First-principles data

cubic K₃S₄V [I4̄3m] by r2SCAN+rVV10 => total spin moment per formula unit 0.00 μB
monoclinic Ni₅Rh₂ [C2/c] by r2SCAN meta-GGA => magnetic moment 6.12 μB per formula unit
Zr4CuAl7 [P2/m] by r2SCAN meta-GGA => magnetic moment per formula unit 0.00 μB
monoclinic AgBi₂Cu₃O₇ [P2/m] by HSE06 hybrid DFT (remark: the magnetic order is undecided) => net magnetic moment 0.62 μB per formula unit